r2SCAN run on ScPdPtGa (F-43m), (100) surface, ending in half a plane of PdPt over ScGa finished: vacuum work function = 4.3 eV
r2SCAN + spin-orbit coupling run on SrCaHf2O6 (Imm2, no. 44), conduction-band electrons finished: maximum S²σ/τ at 600 K for abs(S) ≥ 100 μV/K = 13 ×10¹⁰ W/(m K² s)
r2SCAN+rVV10 with HSE06 band edges run on tetragonal Ba2HfS4(001)/tetragonal Zr3GeO8(001) heterojunction finished: VBO (film − the substrate) = 2.21 eV, CBO (film − the substrate) = -1.88 eV
r2SCAN+rVV10 run on In3Se4 (R-3m) finished: number of electrons in occupied 5s states per In atom = 1.1, centre of gravity of the occupied In 5s states with respect to the Fermi energy = -5.97 eV, number of electrons in occupied 5p states per In atom = 1.5, number of electrons in occupied 4p states per Se atom = 4.5, centre of gravity of the occupied Se 4p states with respect to the Fermi energy = -3.48 eV